Simulation summary

We ran r2SCAN on Au6Ba2Sr [P6/mmm] and found that its unscreened intraband plasma energy is 4.30 eV, its minimum unscreened ħω_p over polarizations is 3.30 eV, its first (lowest) plasmon energy is 7.40 eV, its −ε1/ε2 at 633 nm is 0.02, its solar-weighted absorptance of an optically thick sample is 51 % and its daylight transmission at 10 nm thickness is 38 %.